First-principles data

| Crystal | Space group | Theory | Remark | Result |
|---|---|---|---|---|
| La2TeI2 | R-3m | r²SCAN+D4 | - | total magnetic moment 0.00 μB per formula unit |
| TiCrIr6 | P4/mmm | r2SCAN | another spin order may be lower | magnetic moment 1.13 μB per formula unit |
| TaVSe<sub>5</sub> | No. 107 | LDA | - | magnetic moment 0.00 μB/formula unit |
| D03 Fe<sub>3</sub>Ga | - | RPBE | - | net magnetic moment 6.75 μB/formula unit |
| Sb8S3 | R-3m | r²SCAN+D4 | - | total magnetic moment 0.00 μB per formula unit |
| Na<sub>7</sub>Ge<sub>3</sub>Se<sub>7</sub> | No. 2 | r²SCAN+rVV10 | - | magnetic moment per formula unit 0.00 μB |
| MnFe<sub>2</sub>TiO<sub>6</sub> | No. 146 | r²SCANh | - | total spin moment 5.0 μB per formula unit |
| Fe2Co3Pt | P-3m1 | r²SCAN+rVV10 | another spin order may be lower | magnetic moment 11.30 μB/formula unit |
| CuAl2-type iron digermanide | - | BEEF-vdW | in its own antiferromagnetic order | total magnetic moment 0.00 μB/formula unit |
| Li<sub>24</sub>RuNb<sub>7</sub>O<sub>28</sub> | No. 1 | r2SCAN | the magnetic order is undecided | net magnetisation per formula unit 1.00 μB |
| Ba<sub>2</sub>SrOsO<sub>6</sub> | No. 2 | r2SCAN | - | total spin moment 0.00 μB/formula unit |
| rock-salt potassium fluoride | - | r2SCAN | - | net moment 0.00 μB/formula unit |
| MnNi<sub>6</sub>Zn | No. 187 | OFR2 | - | total magnetic moment per formula unit 6.24 μB |
| CoNiCu<sub>2</sub> | No. 187 | PBEsol | - | magnetic moment 1.74 μB/formula unit |
| Ba<sub>2</sub>MnO<sub>3</sub> | No. 15 | HSE06 | - | magnetic moment per formula unit 0.00 μB |
| Fe<sub>2</sub>Ni<sub>3</sub> | No. 71 | PBEsol | another spin order may be lower | net magnetisation per formula unit 7.24 μB |
| Ca2LaGaS5 | Pnma | r2SCAN | - | magnetic moment 0.00 μB per formula unit |
| Ra3AcHf2Zr2O12 | Pn-3m | r2SCAN | - | total magnetic moment per formula unit 0.00 μB |
| W<sub>2</sub>O<sub>5</sub> (tungsten(V) oxide) | No. 164 | r²SCAN+U | - | net moment per formula unit 0.00 μB |
| EuSnF<sub>7</sub> | No. 4 | PBEsol+SOC | - | magnetic moment 5.96 μB/formula unit |
| ZnIn<sub>2</sub>TeS<sub>3</sub> | No. 156 | r²SCAN+rVV10 | - | net magnetic moment 0.00 μB per formula unit |
| SrAgP | No. 194 | PBE | - | net magnetisation per formula unit 0.00 μB |
| SmSnBi | No. 63 | r²SCAN+rVV10 | 4f moments left out | net magnetisation per formula unit 0.00 μB |
| Cu<sub>2</sub>FeGaTe<sub>4</sub> | No. 82 | r²SCAN+rVV10 | - | net moment 0.00 μB/formula unit |
| CrPI | No. 187 | rev-vdW-DF2 | another spin order may be lower | net magnetic moment 2.43 μB per formula unit |
| NbVMn<sub>6</sub> | No. 6 | r2SCAN | the magnetic order is undecided | total magnetic moment 2.95 μB per formula unit |
| CsInZr<sub>6</sub>F<sub>26</sub> | No. 156 | r²SCAN+rVV10 | - | total magnetic moment per formula unit 0.00 μB |
| Y5BS4 | I4/m | r²SCAN+rVV10 | - | magnetic moment per formula unit 0.00 μB |
| Cr<sub>2</sub>P<sub>4</sub>O<sub>13</sub> (chromium(III) tetraphosphate) | No. 14 | r²SCAN+U | the magnetic order is undecided | total magnetic moment per formula unit 6.00 μB |
| BaIrF<sub>6</sub> (barium hexafluoroiridate(IV)) | No. 166 | r2SCAN | - | magnetic moment 1.00 μB per formula unit |
| NaCaTiTaO<sub>6</sub> | No. 4 | r2SCAN | - | net magnetic moment 0.00 μB per formula unit |
| K<sub>2</sub>CuNiF<sub>6</sub> | No. 139 | r2SCAN | - | net magnetic moment 1.0 μB per formula unit |